Calculated properties

According to r²SCAN+rVV10, cubic PdAs<sub>2</sub>(110) grown on cubic La<sub>2</sub>Hf<sub>2</sub>O<sub>7</sub>(110) has a shortest interatomic distance across the interface of 1.82 Å and an interfacial dipole of 1.14 eV.